DFT results

| Crystal | Symmetry | System | Method | Remark | Result | measured |
|---|---|---|---|---|---|---|
| monoclinic Ba2IO4P | No. 14 | - | r2SCAN | - | frequency of the highest polar LO mode 1096 cm-1 | - |
| TlCrO4F | C2/m | - | r2SCAN | - | atomic volume 16 Å³ per atom | - |
| orthorhombic Al4RhSr | No. 51 | - | r2SCAN | - | stiffness coefficient c44 63.4 GPa; stiffness coefficient c55 33.5 GPa; stiffness coefficient c66 76.0 GPa | - |
| orthorhombic AlBaLaO4 | No. 19 | - | r2SCAN | - | lattice vibrational free energy at 50 K 60 meV atom⁻¹; lattice vibrational free energy at 100 K 57 meV atom⁻¹; lattice vibrational free energy at 200 K 45 meV atom⁻¹; lattice vibrational free energy at 298 K 25 meV atom⁻¹; lattice vibrational free energy at 600 K -75 meV atom⁻¹; lattice vibrational free energy at 1000 K -263 meV atom⁻¹ | - |
| orthorhombic CCaCu2O9Ra4 | No. 38 | - | r2SCAN+U | - | 3d orbital population per Cu atom (occupied states) 9.3; occupied Cu 3d band center relative to the valence band maximum -3.38 eV; 2p orbital population per C atom (occupied states) 1.4; occupied C 2p band center relative to the valence band maximum -7.14 eV; 2p orbital population per O atom (occupied states) 5.2; occupied O 2p band center relative to the valence band maximum -2.72 eV | - |
| rhombohedral Bi2Ge2Te5 | No. 160 | - | HSE06 with spin–orbit coupling | - | n_i(300 K) 2.1e+19 per cm³; n_i(600 K) 5.5e+19 per cm³; n_i(900 K) 1.1e+20 per cm³ | - |
| tetragonal ClHYb | No. 129 | - | r2SCAN | - | 5d orbital population per Yb atom (occupied states) 1.2; occupied Yb 5d band center relative to the valence band maximum -5.72 eV; 4f orbital population per Yb atom (occupied states) 13.9; occupied Yb 4f band center relative to the valence band maximum -0.09 eV; 1s orbital population per H atom (occupied states) 1.1; occupied H 1s band center relative to the valence band maximum -5.01 eV | - |
| tetragonal BNi2RuSc | No. 123 | - | r2SCAN | - | orbital-resolved DOS at E_F for Sc 3d (eV⁻¹ per Sc atom) 0.013; orbital-resolved DOS at E_F for Ni 3d (eV⁻¹ per Ni atom) 0.15; orbital-resolved DOS at E_F for Ru 4d (eV⁻¹ per Ru atom) 0.12; orbital-resolved DOS at E_F for B 2p (eV⁻¹ per B atom) 0.041 | - |
| amorphous (HfO2)0.58(ZrO2)0.42 | - | - | r2SCAN+rVV10 | a learned potential made the glass; this method failed its lab check; its conductivities tend to be low | harmonic (Allen-Feldman) thermal conductivity at 100 K 0.434 W m-1 K-1; harmonic (Allen-Feldman) thermal conductivity at 150 K 0.610 W m-1 K-1; harmonic (Allen-Feldman) thermal conductivity at 200 K 0.743 W m-1 K-1; harmonic (Allen-Feldman) thermal conductivity at 250 K 0.838 W m-1 K-1; harmonic (Allen-Feldman) thermal conductivity at 400 K 0.990 W m-1 K-1; harmonic (Allen-Feldman) thermal conductivity at 500 K 1.04 W m-1 K-1 | - |
| trigonal Ge2LaNi2Ti | No. 164 | - | BLYP | doubtful: it includes the strain energy of another functional's geometry | formation enthalpy -0.6 eV atom⁻¹ | - |
| rhombohedral BaBrTeTl | No. 166 | - | r2SCAN shifted to the HSE06 gap with spin–orbit coupling | - | theoretical blueshift of the absorption onset from the bandgap 0.20 eV; threshold energy for direct absorption of 10 per micrometer 2.43 eV; optical absorption coefficient for vertical transitions at a wavelength of 589 nm 0.46 per μm; theoretical maximum power conversion efficiency of a 0.5 μm thick solar cell from direct absorption 18.0 % | - |
| trigonal Br6Ca2Ge | No. 162 | - | r2SCAN+rVV10 | - | rms thermal displacement of Ca atoms parallel to c at 298 K 0.190 Å; Ca RMS displacement ⊥ c at 298 K 0.125 Å; rms thermal displacement of Ge atoms parallel to c at 298 K 0.173 Å; Ge RMS displacement ⊥ c at 298 K 0.129 Å; rms thermal displacement of Br atoms parallel to c at 298 K 0.154 Å; Br RMS displacement ⊥ c at 298 K 0.151 Å | - |
| Ruddlesden–Popper Nd2O5S2Ti2 | - | O vacancy defect (Vac_O), at (0, 0.5, 0.1), Wyckoff 8g, synthesis conditions most conducive to this defect | r2SCAN with HSE06 band edges | further charges may be stable | formation energy (E_F = E_g/2) 0.10 eV | - |
| tetragonal NVZnZr2 | No. 123 | - | r2SCAN | - | fraction of incident sunlight absorbed by an opaque specimen 46 %; visible light transmittance of a 10 nm film 18 %; hyperbolic bandwidth 0.00 eV; mean imaginary dielectric constant ε₂ due to interband transitions at wavelengths of 800 to 2500 nm 30 | - |
| tetragonal AgBO4Zn2 | No. 121 | evaluated at temperature T = 300 K | r2SCAN | - | cutoff frequency for 50% of the phonon heat transport 57 cm-1; cutoff frequency for 90% of the phonon heat transport 169 cm-1 | - |
| cubic K2SiF6 | Fm-3m | - | r2SCAN | - | frequency of the highest polar LO mode 807 cm-1 | - |
| monoclinic gallium(III) selenide | No. 12 | - | r2SCAN+rVV10 | without LO-TO splitting | top zone-centre optical mode 311 cm-1 | - |
| tetragonal BaNaP | No. 129 | - | SCAN | - | theoretical electronic band gap 0.7 eV | - |
| chalcopyrite silver indium selenide | No. 122 | ε_[110] = -1.5%, uniaxial | HSE06 | - | a-axis length 6.121 Å; unit-cell edge length c 12.02 Å; mass density 5.614 g/cm³; mean NN distance 2.618 Å; smallest first-neighbour distance of selenium 2.602 Å; maximum distance from Se to its first-shell neighbors 2.669 Å | unstrained AgInSe2 (chalcopyrite, I-42d): a = 6.102, c = 11.69 Å (298 K), density 5.81 g/cm³ (X-ray) |
| tetragonal LaPtRhSn2 | No. 129 | - | r2SCAN | - | spectral reflectance R(λ) at 450 nm 42 %; spectral reflectance R(λ) at 550 nm 51 %; spectral reflectance R(λ) at 633 nm 54 %; spectral reflectance R(λ) at 650 nm 53 % | - |
| monoclinic Ag7Ba2Ga2 | No. 12 | - | r2SCAN | - | unscreened Drude ħω_p 3.68 eV; unscreened plasma energy (minimum over polarisation directions) 3.12 eV; lowest plasmon excitation energy 8.99 eV; LSPR quality factor −ε′/ε″ (λ = 633 nm) 0.76; fraction of incident sunlight absorbed by an opaque specimen 32 %; visible light transmittance of a 10 nm film 33 % | - |
| delafossite copper indium oxide | No. 166 | O(1s) photoemission peak, reference: IrO2, in space group 136 | r2SCAN | - | binding energy relative to the valence band maximum 530.04 eV; binding energy shift ΔE_B 0.04 eV; initial-state BE shift -1.19 eV; final-state contribution to the core-level shift 1.23 eV | - |
| monoclinic As3PSn2Zn2 | No. 5 | Al substituting for Sn (Al_Sn), in the growth regime where the defect forms most readily | r2SCAN+rVV10 with HSE06 band edges | - | defect formation energy ΔH_D,q (q = 0, E_F = E_V) 0.69 eV; defect formation energy ΔH_D,q (q = -1, E_F = E_V) 0.71 eV | - |
| ZrSiO4 | I41/amd | at 600 K | r2SCAN | - | cubic-to-harmonic force ratio in percent at classical thermal displacements 17; percent 4-phonon contribution to τ⁻¹ of heat-carrying phonons 8; percentage of lattice thermal conductivity from wave-like tunnelling 6 | - |
| rhombohedral Al2As3BiIn2 | No. 160 | - | PET-MAD-S 1.6 (machine-learned potential) | - | Hill-averaged shear modulus G_H 25.62 GPa; polycrystalline Young's modulus (Hill) 66.63 GPa; elastic stiffness constant C11 91.51 GPa; elastic stiffness constant C12 37.86 GPa; elastic stiffness constant C13 34.08 GPa; elastic stiffness constant C33 106.5 GPa | - |
| monoclinic Ca4Hf4O11 | No. 6 | - | HSE06 with spin–orbit coupling | - | n_i(900 K) 7.8e+15 per cm³ | - |
| orthorhombic BrCl2Cs2Cu2I | No. 38 | - | r2SCAN | - | theoretical minimum vertical band gap 2.119 eV | - |
| rhombohedral CTaV | No. 160 | - | HSE06 | - | wavenumber of the lowest-lying optical phonon at the Brillouin zone centre (negative if imaginary) 184.9 cm-1 | - |
| rutile MgF2 | P42/mnm | - | r2SCAN | - | highest zone-centre mode frequency (LO/TO splitting included) 623 cm-1 | - |
| hexagonal AsMoNi(10-10) surface | No. 189 | 20.6 Å slab | PBEsol | - | surface energy 2.1 J/m2 | - |
| elpasolite Br6Cs2GdLi | - | - | r2SCAN+rVV10 | - | V_zz at the Cs nucleus 0.00 ×10²¹ V/m²; V_zz at the Li nucleus 0.00 ×10²¹ V/m²; V_zz at the Gd nucleus 0.00 ×10²¹ V/m²; V_zz at the Br nucleus 8.85 ×10²¹ V/m²; EFG asymmetry (Br) 0.00; unsigned quadrupole coupling constant (QCC) of Br 66.0 MHz | - |
| triclinic AuF6O2 | No. 2 | 4 GPa | rev-vdW-DF2 | - | magnetic moment per atom 0.1 Bohr magnetons per atom | - |